First-principles data

LDA predicts that Li2Al2SiGe (space group P-4m2) has an average linear thermal expansion coefficient at 300 K of 12.06 ppm/°C, a macroscopic Grüneisen parameter at 300 K of 1.148, an isobaric heat capacity C_p at T = 300 K of 129.66 J/(mol K) and an entropy at 298.15 K of 132.12 J/(mol K).

r²SCAN+U gives CaTi2O4 (space group Cmcm) an entropy of lattice vibrations at 50 K of 2.8 J/(mol K), an entropy of lattice vibrations at 100 K of 18.9 J/(mol K), an entropy of lattice vibrations at 200 K of 69.3 J/(mol K), an entropy of lattice vibrations at 298 K of 117.6 J/(mol K), an entropy of lattice vibrations at 600 K of 223.3 J/(mol K) and an entropy of lattice vibrations at 1000 K of 308.7 J/(mol K).